When K2WCl4F2 (C2/m) is calculated with r²SCAN+U+rVV10, the calculated least direct gap is 2.04 eV and the calculated band gap with spin-orbit coupling is 1.94 eV. We ran r²SCAN+rVV10 on a film of tetragonal SrO2 (001) on orthorhombic perovskite BaTiO3 (100) and found that its work of separation is 0.743 J/m², its shortest distance across is 1.97 Å and its interface dipole is -0.663 eV. We ran r²SCAN on Zn3Al2S5Se (R3) (under biaxial strain of +1% in the (0001) plane) and found that its median energy of the optical transitions is 6.865 eV, its energy relative to the unstrained cell is 1.218 meV/atom and its mean in-plane stress, positive in tension is 0.989 GPa. We ran HSE on Tl3Ce2YS6 (C2/m) and found that its calculated band gap is 2.4 eV. We ran r²SCAN on ScCo2IrB (P4/mmm) and found that its states at Fermi level with spin-orbit coupling is 0.33 per eV per atom and its cohesive energy with spin-orbit coupling is 5.63 eV/atom. We ran r²SCAN on SrYAu (P4/nmm) and found that its colour CIELAB (L*) is 76, its colour CIELAB (a*) is 5, its colour CIELAB (b*) is 13 and its colour CIELAB (C*) is 14. We ran r²SCAN on NiIr3 (C2/m) and found that its states at Fermi level with spin-orbit coupling is 0.98 per eV per atom and its cohesive energy with spin-orbit coupling is 5.93 eV/atom. We ran HSE on Fe5O4F8 (Cmmm) and found that its electronic permittivity is 4.01, its refractive index is 2.00, its birefringence is 0.470, its reflectance below the gap is 0.112 and its electronic polarisability is 23.0 Å³ per formula unit.